- NpI$_{3}$ (Cmcm, orthorhombic): rVV10 unit cell volume (Z = 4) 608.6 Å³
- Cd$_{2}$Hg$_{2}$SeTe$_{3}$ (Pmm2, orthorhombic): PBEsol unit cell volume 262.4 Å³, number of atoms in the cell 8